Calculated properties

compound	symmetry	case	theory	remark	enthalpy of formation [eV atom⁻¹]
C14H12N4O4	No. 2	-	r2SCAN+rVV10	-	-0.17
FrNa2TaO4	I-42m	-	DFT (r2SCAN)	-	-2.40
Ti5VNi4	No. 51	-	DFT (r2SCAN)	-	-0.29
Lu2HfO5	No. 15	-	SevenNet-l3i5 (machine-learned potential)	-	-3.62
Cu3NbS2Te2	No. 35	-	DFT-LDA	doubtful: it includes the strain energy of another functional's geometry	-0.43
AlGaTe3	No. 36	-	BEEF-vdW	-	-0.34
TaNbCr3Co	No. 13	(2+2) SL	DFT (r2SCAN)	doubtful: it includes the strain energy of another functional's geometry	0.07
Y4SeO3F4	No. 107	-	DFT (r2SCAN)	-	-3.65